Calculated properties

formula	space group	system	method	remark	result
orthorhombic LaMgFe$_2$Al$_7$	Pbam	-	DFT (r2SCAN)	-	shear modulus 64.5 GPa; Young's modulus 155 GPa; Poisson ratio 0.20; density 4.07 g/cm³; hydrostatic bulk modulus 86.8 GPa; universal anisotropy index 0.25
cubic Mn(NO$_3$)$_2$	Pa$\bar{3}$	-	r2SCAN+U	-	nearest neighbours (N–O) 1.25 Å; nearest neighbours (Mn–O) 2.21 Å
orthorhombic BeHgZnSe$_3$	Imm2	-	DFT (r2SCAN)	-	volume 22.8 Å³/atom
baddeleyite-type HfO$_2$	-	sulfur dopant on an oxygen site complexed with a tantalum dopant on a hafnium site	PBE0	a level of S_O–Ta_Hf may be missing	binding energy (positive if they attract) (S_O(+2) + Ta_Hf(+1) → S_O–Ta_Hf(+3)) -0.44 eV; binding energy (positive if they attract) (S_O(0) + Ta_Hf(+1) → S_O–Ta_Hf(+1)) 0.13 eV; binding energy (positive if they attract) (S_O(0) + Ta_Hf(0) → S_O–Ta_Hf(0)) 0.38 eV; binding energy (positive if they attract) (S_O(0) + Ta_Hf(-1) → S_O–Ta_Hf(-1)) 0.67 eV